Calculated properties

sodium gallium amide [P21/c, #14] by r²SCAN+rVV10 -> formation energy -0.43 eV per atom
intermetallic Zr3In [P4/mmm, #123] by r²SCAN+rVV10, with independent particles -> film's extinction coefficient k at 193 nm 2.26, film's refractive index n at 193 nm 1.05
MnCmOTe2 [C2/m, #12] by DFT-r2SCAN -> formation energy with spin-orbit coupling -1.660 eV/atom, states at Fermi level with spin-orbit coupling 0.22 per eV per atom
intermetallic Y5Fe2Bi [I4/mcm, #140] by DFT-r2SCAN -> mean Bader charge (Y) 1.27 e, mean Bader charge (Fe) -2.08 e, mean Bader charge (Bi) -2.17 e
Y3NiGa2Al3 [P-62m] by DFT-r2SCAN -> wavelength (dip in reflectance) 430 nm, reflectance (dip in reflectance) 46 %
antiperovskite Sr3SbN [Pm-3m] by r²SCAN and r²SCAN+rVV10 -> highest polar longitudinal frequency 361 cm-1
ZnTe [F-43m], Sb migration by the interstitial mechanism, zinc-blende, charge -1 by DFT-r2SCAN (remark: The final single points moved r2SCAN's barrier by +0.14 eV, so it depends on the k-points, or on which electronic state a run finds) -> migration barrier (in all three dimensions) 0.55 eV
BT2 [Pnma, #62], electron carriers by HSE06 + spin-orbit coupling -> Seebeck coefficient at 600 K (doping 1e+18 per cm³) -692 μV/K, Seebeck coefficient at 600 K (doping 1e+19 per cm³) -493 μV/K, Seebeck coefficient at 600 K (doping 1e+20 per cm³) -297 μV/K, Seebeck coefficient at 600 K (doping 1e+21 per cm³) -118 μV/K